| crystal | symmetry | system | theory | remark | formation energy [eV] |
|---|---|---|---|---|---|
| Ag2MgBa4 | P63/mmc | neutral vacancy on the Ba sublattice (VBa) (6-fold site), 42-atom cell, from the pure elements | PBEsol | - | 0.59 |
| CuCsC2 | P42/mmc | neutral vacancy on the Cu sublattice (VCu), 32-atom cell, from the pure elements | SevenNet-l3i5 (machine-learned potential) | - | 3.09 |
| Pd6BaSb4 | P-6m2 | neutral vacancy on the Sb sublattice (VSb) (6-fold site), 33-atom cell, from the pure elements | HSE06 | doubtful: it includes the strain energy of another functional's geometry | 1.44 |
| PtPdGe4 | R-3m | neutral Ge vacancy (next to 1 Pd and 3 Pt), 24-atom cell, from the pure elements | r2SCAN | - | 0.38 |
| Cu2CsBr3 | Cmcm | neutral vacancy on the Cu sublattice (VCu), Cu-rich | r2SCAN+rVV10 | - | -0.20 |
| RhPdO2 | R-3m | neutral Rh-on-Pd antisite, 28-atom cell, from the pure elements | HSE06 | doubtful: it includes the strain energy of another functional's geometry | 0.42 |
| Ga4CuPd3Y2 | P-4m2 | neutral antisite Y on the Pd sublattice (YPd) (4-fold site), 30-atom cell, from the pure elements | r2SCAN | - | 1.70 |
| PbBi3Fe3TiO12 | P1 | neutral O vacancy (site 10 of 12), 40-atom cell, from the pure elements | vdW-DF-cx | not the ground state; doubtful: it includes the strain energy of another functional's geometry | 3.78 |
| AlPt5Mg4 | P4/mmm | neutral antisite Pt on the Mg sublattice (PtMg) (site 1 of 2), 40-atom cell, from the pure elements | r2SCAN | - | 1.61 |
| SnCdKCs | Amm2 | neutral vacancy on the Cs sublattice (VCs), 32-atom cell, from the pure elements | r2SCAN+D3(BJ)-ATM | - | 1.38 |
| Al4ZnCu3La2 | P-4m2 | neutral antisite Cu on the Al sublattice (CuAl) (site 1 of 3), 30-atom cell, from the pure elements | PBEsol | - | 1.14 |
| V2MgCl6 | C2/m | neutral vacancy on the vanadium sublattice (v(V)), 27-atom cell, from the pure elements | r2SCAN+D3(BJ) | not the ground state | 2.23 |
| padmaite (BiPdSe) | - | neutral H interstitial (H(i)), 24-atom cell, from the pure elements | r2SCAN+SOC | doubtful: it includes the strain energy of another functional's geometry | 0.80 |
| Al10Ge2O19 | Cmc21 | neutral O vacancy, site 4a at 0 0.1 0.76, O-rich | r2SCAN | - | 3.51 |
| Pt2GeSi | Pmc21 | neutral Pt vacancy (site 1 of 4), 32-atom cell, from the pure elements | PBEsol | - | 1.40 |
| TiS2 | I4/m | neutral antisite S on the Ti sublattice (STi), 36-atom cell, Ti-rich | LDA | doubtful: it includes the strain energy of another functional's geometry | 7.24 |
| PdPt7Ge3Si5 | Pm | neutral vacancy on the Ge sublattice (VGe) (next to 2 Ge, 2 Pd and 4 Pt), 32-atom cell, from the pure elements | HSE06 | doubtful: it includes the strain energy of another functional's geometry | 0.71 |
| Sc2S3 | C2/c | neutral O interstitial, 30-atom cell, Sc-rich | WC | doubtful: it includes the strain energy of another functional's geometry | -1.31 |
| WSSe | Pnma | neutral vacancy on the W sublattice (VW), 24-atom cell, from the pure elements | rVV10 | - | 4.41 |
| Al5CoNb | P4/mmm | neutral vacancy on the Co sublattice (VCo), 28-atom cell, from the pure elements | r2SCAN | - | 1.94 |